Simulation summary

We ran Stillinger-Weber (force field) on Zn7HgSe7Te (P3m1) and found that its minimum optical phonon frequency ω_min at the Γ point (imaginary modes negative) is 22.76 1/cm.
We ran hybrid DFT (HSE06) on ordered Hf1.5Ti0.5CN (P-6m2) and found that its minimum optical phonon frequency ω_min at the Γ point (imaginary modes negative) is 75.79 1/cm.
We ran r²SCAN+rVV10 with HSE06 band edges on Fm-3m AgCl(100) on P4/nmm WO3(001) and found that its barrier height for holes going from the film to the substrate is 1.25 eV and its barrier height for electrons going from the substrate to the film is 1.95 eV.
We ran DFT (r2SCAN) on Ca2PdPt2 (Immm) and found that its Drude plasma frequency is 3.6 eV, its rms Fermi velocity is 0.53 ×10⁶ m/s, its N_↑(E_F) + N_↓(E_F) is 0.37 per eV per atom, its Eliashberg coupling constant λ is 0.25, its electron-phonon coupling parameter for transport is 0.21 and its phonon energy ħω where cumulative λ_tr(ω) reaches λ_tr/2 is 10 meV.